Computed values

AgPd₂Zn (P4/mmm, tetragonal) by r2SCAN => second-order elastic constant C11 196 GPa, second-order elastic constant C12 105 GPa, second-order elastic constant C13 135 GPa, second-order elastic constant C33 166 GPa, second-order elastic constant C44 78.3 GPa, second-order elastic constant C66 60.2 GPa
Ca2InNbO6 (P21/c) by r²SCAN+D4 => calculated minimum direct band gap 4.26 eV
GeNi₂SiY (I4mm, tetragonal) by r2SCAN => main component Vzz of the EFG tensor at Y -0.71 ×10²¹ V/m², Y quadrupolar asymmetry parameter ηQ 0.00, main component Vzz of the EFG tensor at Ni -0.43 ×10²¹ V/m², Ni quadrupolar asymmetry parameter ηQ 0.97, Ni quadrupolar coupling magnitude 1.69 MHz, highest NQR transition frequency for Ni 0.970 MHz
As₂IrSi₃ (P1, triclinic), at 300 K by r2SCAN => median free path of the heat carriers 150 nm, median group velocity of heat-carrying phonons 3.0 km s⁻¹, κ-weighted median phonon relaxation time 44 ps